Calculated properties

We ran r2SCAN+U on monoclinic FeP2O7 (P2_1, monoclinic) and found that its bulk over shear modulus is 1.94, its longitudinal sound speed is 5.94 km/s, its transverse sound speed is 3.28 km/s, its mean sound speed is 3.66 km/s, its Debye temperature is 457 K and its minimum lattice thermal conductivity is 1.2 W/(m K).
When hexagonal Sc6MnSb2 (P-62m, hexagonal) is calculated with DFT-r2SCAN (remark: metallic, and in good metals electrons carry most of the heat), the bulk over shear modulus is 1.60, the longitudinal sound speed is 5.21 km/s, the transverse sound speed is 3.04 km/s, the mean sound speed is 3.37 km/s, the Debye temperature is 354 K and the minimum lattice thermal conductivity is 0.78 W/(m K).
When tetragonal ScIr2Zn (P4/mmm, tetragonal) is calculated with DFT-r2SCAN (remark: metallic, and in good metals electrons carry most of the heat), the bulk over shear modulus is 2.18, the longitudinal sound speed is 4.87 km/s, the transverse sound speed is 2.60 km/s, the mean sound speed is 2.90 km/s, the Debye temperature is 350 K and the minimum lattice thermal conductivity is 0.92 W/(m K).
When tetragonal ZnBeTe2 (I-42d, tetragonal) is calculated with r2SCAN+rVV10, the bulk over shear modulus is 1.72, the longitudinal sound speed is 4.29 km/s, the transverse sound speed is 2.46 km/s, the mean sound speed is 2.73 km/s, the Debye temperature is 278 K and the minimum lattice thermal conductivity is 0.60 W/(m K).
When HfZrSbP (P-3m1) is calculated with DFT-r2SCAN (remark: metallic, and in good metals electrons carry most of the heat), the bulk over shear modulus is 1.68, the longitudinal sound speed is 5.16 km/s, the transverse sound speed is 2.97 km/s, the mean sound speed is 3.30 km/s, the Debye temperature is 356 K and the minimum lattice thermal conductivity is 0.81 W/(m K).
When cubic Fe5Al8 (I-43m, cubic) is calculated with DFT-r2SCAN (remark: metallic, and in good metals electrons carry most of the heat), the bulk over shear modulus is 2.41, the longitudinal sound speed is 6.55 km/s, the transverse sound speed is 3.39 km/s, the mean sound speed is 3.79 km/s, the Debye temperature is 479 K and the minimum lattice thermal conductivity is 1.3 W/(m K).
When monoclinic HfTi5N4 (C2/m, monoclinic) is calculated with DFT-r2SCAN (remark: metallic, and in good metals electrons carry most of the heat), the bulk over shear modulus is 1.72, the longitudinal sound speed is 7.58 km/s, the transverse sound speed is 4.34 km/s, the mean sound speed is 4.82 km/s, the Debye temperature is 630 K and the minimum lattice thermal conductivity is 1.7 W/(m K).
When hexagonal YZr2Ga6 (P6/mmm, hexagonal) is calculated with DFT-r2SCAN (remark: metallic, and in good metals electrons carry most of the heat), the bulk over shear modulus is 1.46, the longitudinal sound speed is 5.40 km/s, the transverse sound speed is 3.23 km/s, the mean sound speed is 3.57 km/s, the Debye temperature is 401 K and the minimum lattice thermal conductivity is 0.94 W/(m K).
We ran r2SCAN+rVV10 on cubic CdZn3Te4 (P-43m, cubic) and found that its bulk over shear modulus is 2.35, its longitudinal sound speed is 3.68 km/s, its transverse sound speed is 1.92 km/s, its mean sound speed is 2.14 km/s, its Debye temperature is 206 K and its minimum lattice thermal conductivity is 0.44 W/(m K).
When CdZnO2 (P3m1) is calculated with DFT-r2SCAN, the bulk over shear modulus is 4.79, the longitudinal sound speed is 4.95 km/s, the transverse sound speed is 2.00 km/s, the mean sound speed is 2.27 km/s, the Debye temperature is 281 K and the minimum lattice thermal conductivity is 0.86 W/(m K).
When monoclinic Bi2ZnSe4 (C2/m, monoclinic) is calculated with r2SCAN+rVV10, the bulk over shear modulus is 2.40, the longitudinal sound speed is 2.79 km/s, the transverse sound speed is 1.44 km/s, the mean sound speed is 1.62 km/s, the Debye temperature is 162 K and the minimum lattice thermal conductivity is 0.36 W/(m K).
We ran r2SCAN+U on triclinic Co3Mn3V2O16 (P1, triclinic) and found that its bulk over shear modulus is 1.70, its longitudinal sound speed is 7.09 km/s, its transverse sound speed is 4.07 km/s, its mean sound speed is 4.52 km/s, its Debye temperature is 626 K and its minimum lattice thermal conductivity is 1.8 W/(m K).
When CaMgPd5P2 (P4/mmm) is calculated with DFT-r2SCAN (remark: metallic, and in good metals electrons carry most of the heat), the bulk over shear modulus is 2.34, the longitudinal sound speed is 5.27 km/s, the transverse sound speed is 2.75 km/s, the mean sound speed is 3.08 km/s, the Debye temperature is 365 K and the minimum lattice thermal conductivity is 0.95 W/(m K).
We ran DFT-r2SCAN on cubic MnRu (Pm-3m, cubic) (remark: metallic, and in good metals electrons carry most of the heat) and found that its bulk over shear modulus is 1.82, its longitudinal sound speed is 6.09 km/s, its transverse sound speed is 3.43 km/s, its mean sound speed is 3.82 km/s, its Debye temperature is 478 K and its minimum lattice thermal conductivity is 1.3 W/(m K).
When tetragonal LaBiV2O8 (I-4m2, tetragonal) is calculated with DFT-r2SCAN, the bulk over shear modulus is 3.43, the longitudinal sound speed is 5.51 km/s, the transverse sound speed is 2.53 km/s, the mean sound speed is 2.85 km/s, the Debye temperature is 345 K and the minimum lattice thermal conductivity is 0.98 W/(m K).
When trigonal SrCrTeO6 (P312, trigonal) is calculated with DFT-r2SCAN, the bulk over shear modulus is 2.23, the longitudinal sound speed is 5.82 km/s, the transverse sound speed is 3.09 km/s, the mean sound speed is 3.45 km/s, the Debye temperature is 430 K and the minimum lattice thermal conductivity is 1.2 W/(m K).
We ran DFT-r2SCAN on Sc2MgAu4Al (R-3m) (remark: metallic, and in good metals electrons carry most of the heat) and found that its bulk over shear modulus is 4.07, its longitudinal sound speed is 3.79 km/s, its transverse sound speed is 1.63 km/s, its mean sound speed is 1.84 km/s, its Debye temperature is 209 K and its minimum lattice thermal conductivity is 0.57 W/(m K).
When BiSb3Te3 (R-3m) is calculated with r2SCAN+rVV10 (remark: metallic, and in good metals electrons carry most of the heat), the bulk over shear modulus is 1.56, the longitudinal sound speed is 3.01 km/s, the transverse sound speed is 1.77 km/s, the mean sound speed is 1.96 km/s, the Debye temperature is 182 K and the minimum lattice thermal conductivity is 0.36 W/(m K).